| Crystal | Symmetry | System | Method | Cleavage energy Ecl [J m-2] |
|---|---|---|---|---|
| VPtSe4 | C2/m | sheet, 1 layer | r2SCAN+D3(BJ) | 0.44 |
| In2 Se1 Te1 | Cm | 2D sheet, 4 layers | r2SCAN+D3(BJ) | 0.38 |
| ZrBrCl | R3m | sheet, 4 layers | rVV10 | 0.37 |
| Te5 V1 | Cmcm | 2D sheet, 2 layers | rVV10 | 0.36 |
| Sb1 Sc1 Se2 Te1 | Cm | 2D sheet, 1 layer | HSE06+D3 | 0.26 |
| SnBiSe | P3m1 | sheet, 1 layer | rVV10 | 0.92 |
| tetragonal BiOBr | P4/nmm | sheet, 3 layers | HSE06+D3 | 0.23 |
| BaBi2O4 | C2/m | sheet, 2 layers | rVV10 | 0.46 |
| Ca2 Cl2 S1 | R-3m | 2D sheet, 3 layers | rev-vdW-DF2 | 0.17 |
| As1 Se2 | C2/m | 2D sheet, 2 layers | rVV10 | 0.47 |
| In3Ga3SSe5 | Cm | sheet, 2 layers | r2SCAN+D3(BJ) | 0.27 |
| Ag1 P2 Sc1 Se6 | P-31c | 2D sheet, 2 layers | MACE-MPA-0+D3(BJ) (machine-learned potential) | 0.40 |